Computed values

Formula; Symmetry; Case; Theory; Remark; Result
rhombohedral AlAsSZn; R3m; +2% biaxial strain in the (10-10) plane; r2SCAN meta-GGA; -; "lowest optical phonon frequency at Γ (imaginary shown as negative) 76.03 1/cm; mean clamped-ion dielectric constant 6.811; direction-averaged n(0) 2.610"
cubic Fe4MgY; F-43m; -; HSE12s; doubtful; lowest optical phonon frequency at Γ (imaginary shown as negative) -271.6 1/cm